DFT results

Task: estimate the r2SCAN result for TaNbPt (space group #42).
Answer: E above hull 83 meV atom⁻¹, energy of cohesion 7.15 eV/atom, total DOS at the Fermi energy 0.75 per eV per atom, bare electronic specific heat coefficient γ 5.31 mJ/(mol K²), density 15.38 g cm⁻³ and formation energy E_f calculated with spin–orbit coupling (SOC) -0.459 eV/atom

Task: estimate the PBEsol+DMFT result for Ti2Mg (space group #139).
Answer: Sommerfeld constant 5.709 mJ/(mol K²)

Q: What does PBEsol+DMFT give for δ′-dititanium nitride (Ti2N) (space group #141)?
A: The Sommerfeld constant is 3.975 mJ/(mol K²).

Task: estimate the r2SCAN result for yttrium nickel borocarbide (YNi2B2C) (space group #139).
Answer: heat capacity at constant pressure (T = 300 K) 116.4 J/(mol K), mass-specific heat capacity at room temperature 0.486 kJ/(kg K) and electronic heat capacity 1.8 J/(mol K)